Calculated properties

| Crystal | Symmetry | Case | Theory | Remark | Result |
|---|---|---|---|---|---|
| cubic ZnS(110)/cubic Y2O3(110) | - | - | r²SCAN+rVV10 | - | ideal work of separation 1.45 J/m²; minimum atom–atom distance between film and substrate 1.94 Å; dipole-induced potential shift at the interface 2.52 eV |
| DyYS2Br2 | Pmm2 | - | r²SCAN+rVV10 | 4f levels left out | ΔE_hull 2 meV atom⁻¹; mass density 4.54 g/cc |
| TiMoP2 | P-3m1 | - | DFT-r2SCAN | - | PDOS(E_F) of titanium 3d orbitals per eV per atom of Ti 0.87; PDOS(E_F) of molybdenum 4d orbitals per eV per atom of Mo 0.64; PDOS(E_F) of phosphorus 3p orbitals per eV per atom of P 0.10 |
| Mg5Rh2Zn5 | C2/m | - | DFT-r2SCAN | - | unscreened plasma frequency 5.33 eV; rms Fermi velocity ⟨v_F²⟩^(1/2) 6.80 ×10⁵ m/s; electrical resistivity times electron MFP 12.8 ×10⁻¹⁶ Ω m²; minimum plasma frequency 3.41 eV; maximum plasma frequency 6.18 eV; figure of merit ρλ along the optimal transport axis 10.0 ×10⁻¹⁶ Ω m² |
| RbVF4 | C2/c | - | r²SCAN+U | - | d_NN(V–F) 1.89 Å; d_NN(Rb–F) 2.84 Å |
| MnHg2In4Pb2 | C2/m | - | DFT-r2SCAN | - | G 10 GPa; tensile modulus 28 GPa |
| LaIr5Si2 | Immm | - | DFT-r2SCAN | - | elastic constant C44 49.4 GPa; elastic constant C55 154 GPa; elastic constant C66 86.8 GPa |
| Lu3Rh9Sn3Si2 | P-62m | - | DFT-r2SCAN | - | lutetium electric field gradient (V_zz) -2.23 ×10²¹ V/m²; Lu quadrupolar asymmetry parameter η_Q 0.99; magnitude of the Lu quadrupole coupling constant 188 MHz; highest nuclear quadrupole resonance frequency of lutetium 36.1 MHz; tin electric field gradient (V_zz) 3.26 ×10²¹ V/m²; Sn quadrupolar asymmetry parameter η_Q 0.93 |
| Ba3Pd3Ga8 | Immm | - | DFT-r2SCAN | - | unscreened plasma frequency 3.17 eV; rms Fermi velocity ⟨v_F²⟩^(1/2) 5.98 ×10⁵ m/s; electrical resistivity times electron MFP 31.3 ×10⁻¹⁶ Ω m²; minimum plasma frequency 2.69 eV; maximum plasma frequency 3.51 eV; figure of merit ρλ along the optimal transport axis 23.9 ×10⁻¹⁶ Ω m² |
| Ba2PdS | R-3m | - | DFT-PBEsol | - | computed E_gap 0.72 eV |
| Lu2Cu6In3GaO12 | P-31m | - | r²SCAN+U | - | G 41 GPa; tensile modulus 112 GPa |
| (001)-oriented Co2CuGe2 surface | Pnma | slab: large | DFT-r2SCAN | - | energy of carbon adsorption with the regularized-restored SCAN (r²SCAN) functional 3.228 eV; adsorption energy of CH3 calculated with the r²SCAN functional 0.68 eV; E_ads(C) − E_ads(CH3) (r²SCAN) 2.54 eV |